DFT results

At the r2SCAN+U level, LiMnFeF6 [#146] shows a volumetric mass density of 3.55 g cm⁻³ and a signed distance to the hull of all other phases (positive above) of 27 meV/atom.
At the PET-OMAD-S (machine-learned potential) level, Cu3Ir [#221] shows a polycrystalline shear modulus in the Voigt-Reuss-Hill approximation of 64.68 GPa, an E_Hill of 174.8 GPa, a highest zone-center phonon frequency of the computed cell of 239.0 1/cm, a mixing energy relative to Ir and Cu in the Fm-3m structure of 125.2 meV/atom, a Poisson's ratio (Hill) of 0.351 and a longitudinal acoustic velocity (polycrystalline average) of 4.625 km/s.
At the r2SCAN+rVV10 level, PdTeCl2 [#2] shows a net spin moment of 0.00 μB/atom.
According to DFT (PBE), Gd2CuZn [#225] has a formation energy per atom of -0.27 eV per atom.